Ga1 In3 P4 in P-43m by G0W0 from r2SCAN => hole complexity factor (G0W0) 2.2, hole mass mh at the G_0W_0 level (min. over directions) 0.57 mₑ, hole mass mh at the G_0W_0 level (max. over directions) 0.57 mₑ, assured G₀W₀ valence-band complexity factor 2.2, assured G0W0 hole DOS effective mass 0.96 mₑ